DFT-r2SCAN predicts that HfPdAu in Cmmm has a plasma frequency of 4.05 eV, a v_F,rms of 6.79 ×10⁵ m/s, a ρ_0 × λ of 21.2 ×10⁻¹⁶ Ω m², a minimum plasma energy ħω_p of 3.56 eV, a ħω_p (max) of 4.51 eV and a resistivity–mean free path product along the best axis of 17.7 ×10⁻¹⁶ Ω m².